[GGA-PBE] Ge7Si (space group P3m1, No. 156): conventional cell volume = 188.7 Å³, number of formula units Z = 1, volume per atom = 23.59 Å³
[HSE] Be2GeSiN4 (space group Pmn21, No. 31): cell volume = 138.7 Å³, number of atoms in the cell = 16, volume per atom = 8.670 Å³
[GGA-PBE] ScGaN2 (space group P4/mmm, No. 123): unit cell volume = 43.11 Å³, number of atoms in the cell = 4
[LDA] AgAsSe (space group P-3m1, No. 164): cell volume (6 atoms) = 151.9 Å³
[HSE] Ba2ScTaO6 (space group P4/mmm, No. 123): volume of the conventional unit cell = 139.5 Å³, number of formula units Z = 1
[r²SCAN] GaPO4 (space group C2221): unit cell volume = 334.6 Å³, number of atoms in the cell = 24
[LDA] CsPSSe2 (space group Immm, No. 71): unit cell volume = 574.9 Å³, number of atoms in the cell = 20, volume per atom = 28.74 Å³
[HSE] RhPt5Cu4 (space group P4/mmm, No. 123): unit cell volume = 137.6 Å³, number of formula units Z = 1
[LDA] In3Ga3S2Se4 (space group Cm): unit-cell volume = 595.7 Å³, number of atoms in the cell = 24
[r²SCAN] Tm4Pt17Al3 (space group Cm): cell volume = 770.9 Å³, number of atoms in the cell = 48
[rev-vdW-DF2] Sn3Ta3C4Ge2 (space group P3m1, No. 156): unit cell volume = 217.9 Å³, number of formula units Z = 1
[HSEsol] Mg3Zn12SnTe16 (space group I-4m2, No. 119): unit cell volume (Z = 2) = 1905 Å³
[GGA-PBEsol] MnFeCo6 (space group P4/mmm, No. 123): unit-cell volume (8 atoms) = 83.01 Å³
[r²SCAN] Mg2Sc2O5 (space group P63/mmc, No. 194): volume of the conventional unit cell (18 atoms) = 220.4 Å³, volume per atom = 12.24 Å³
[MS0] Sc3ZnO (space group Pm-3m): unit-cell volume = 83.40 Å³, number of formula units Z = 1
[SevenNet-0 (machine-learned potential)] Be2Si2AsP3 (space group Pm, No. 6): volume of the unit cell (8 atoms) = 137.2 Å³, volume per atom = 17.15 Å³